Calculated properties

When a (1 1 2) slab of CaAg6Ga2 [P4/mmm] is calculated with DFT-r2SCAN (remark: on (112), N next to Ca, H to Ca and Ga), the NH3 dissociation barrier relative to the adsorbed molecule at the r2SCAN level is 1.57 eV, the NH3 dissociation barrier starting from the gas-phase molecule at the r2SCAN level is 0.65 eV and the ETS(NH3 dissociation, r²SCAN) is 0.65 eV.